PBEsol gives Fe$_2$Co$_3$Ga [P2/m] a cell volume V of 66.92 Å³ and a number of formula units Z of 1.
SevenNet-l3i5 (machine-learned potential) predicts that CuSnSb [P3m1] has a unit cell volume of 75.09 Å³ and a number of formula units Z of 1.
r2SCAN gives Nb$_4$Ru$_5$Co [C2/m] a unit-cell volume of 300.8 Å³ and a number of atoms in the cell of 20.
r2SCAN+U+rVV10 predicts that Cs$_2$NiMnCl$_6$ [P4/mmm] has a volume of the conventional unit cell (Z = 1) of 249.6 Å³.
LDA predicts that IrCoNiSi6 [Imm2] has a volume of the conventional unit cell of 240.5 Å³, a number of atoms in the cell of 18 and a volume per atom of 13.36 Å³.
MACE-MPA-0 (machine-learned potential) gives CrAlF$_5$ [Immm] a unit cell volume (14 atoms) of 174.0 Å³ and a volume per atom of 12.43 Å³.
PBEsol gives ZrIr2Cu [P4/mmm] a cell volume V of 59.09 Å³ and a number of atoms in the cell of 4.
r2SCAN+D4 gives HfTiTe [P4/nmm] a unit cell volume (6 atoms) of 139.9 Å³.
PBEsol gives Zr$_3$NbN$_4$ [Cmmm] a unit cell volume of 183.1 Å³ and a number of atoms in the cell of 16.
PBE gives Ti$_3$Mo$_5$N$_8$ [Pmm2] a conventional cell volume (Z = 1) of 158.8 Å³.
LDA predicts that corundum-type Ga$_2$O$_3$ has a unit cell volume (hexagonal axes) of 284.1 Å³ and a number of atoms in the cell of 30.
PET-OMat-S (machine-learned potential) gives BaAg$_2$In [R-3m] a volume of the conventional unit cell (hexagonal axes, Z = 3) of 356.6 Å³.